First-principles data

According to r2SCAN+rVV10, Ba2AgAuSb2 (space group P-6m2) has a states at Fermi level with spin-orbit coupling of 0.012 per eV per atom. According to DFT-r2SCAN, Ba$_{2}$RhZn$_{3}$Sn$_{4}$ (space group P-4m2, No. 115) has a states at Fermi level with spin-orbit coupling of 0.53 per eV per atom. According to DFT-r2SCAN, SrMgAu$_{2}$Zn (space group I-4m2, No. 119) has a states at Fermi level with spin-orbit coupling of 0.43 per eV per atom. According to DFT-r2SCAN, MnFeSn$_{4}$ (space group I4/mcm, No. 140) has a states at Fermi level with spin-orbit coupling of 0.27 per eV per atom. At the DFT-r2SCAN level, Au$_{5}$Sn$_{7}$ (space group C2/m, No. 12) shows a states at Fermi level with spin-orbit coupling of 0.38 per eV per atom. At the DFT-r2SCAN level, CuAg$_{2}$Au$_{8}$ (space group C2/m, No. 12) shows a states at Fermi level with spin-orbit coupling of 0.28 per eV per atom. At the DFT-r2SCAN level, Hf$_{4}$AlC$_{2}$P (space group P-6m2, No. 187) shows a states at Fermi level with spin-orbit coupling of 0.36 per eV per atom and a cohesive energy with spin-orbit coupling of 6.77 eV/atom. At the DFT-r2SCAN level, Ba$_{3}$GdRe$_{2}$O$_{9}$ (space group P6$_{3}$/mmc, No. 194) shows a states at Fermi level with spin-orbit coupling of 0.32 per eV per atom. At the DFT-r2SCAN level, TaVIr$_{2}$ (space group P4/mmm, No. 123) shows a states at Fermi level with spin-orbit coupling of 0.60 per eV per atom and a cohesive energy with spin-orbit coupling of 6.88 eV/atom. According to DFT-r2SCAN, WPt$_{3}$ (space group Pmmn, No. 59) has a states at Fermi level with spin-orbit coupling of 0.65 per eV per atom and a cohesive energy with spin-orbit coupling of 6.02 eV/atom. According to DFT-r2SCAN, ScMg2Sb (space group P4/mmm) has a states at Fermi level with spin-orbit coupling of 0.52 per eV per atom. According to DFT-r2SCAN, Ru$_{2}$WAl (space group Fm-3m, No. 225) has a states at Fermi level with spin-orbit coupling of 0.85 per eV per atom and a cohesive energy with spin-orbit coupling of 6.20 eV/atom. According to DFT-r2SCAN, Ba$_{2}$Pt$_{3}$AuZn$_{4}$ (space group P-4m2, No. 115) has a states at Fermi level with spin-orbit coupling of 0.31 per eV per atom. At the DFT-r2SCAN level, Ra5AmO6 (space group C2/m) shows a states at Fermi level with spin-orbit coupling of 0.59 per eV per atom. At the DFT-r2SCAN level, Ta$_{4}$NbRu (space group Cmmm, No. 65) shows a states at Fermi level with spin-orbit coupling of 0.69 per eV per atom and a cohesive energy with spin-orbit coupling of 7.33 eV/atom. According to DFT-r2SCAN, HfZrTa2Sn2 (space group I4mm) has a states at Fermi level with spin-orbit coupling of 0.45 per eV per atom.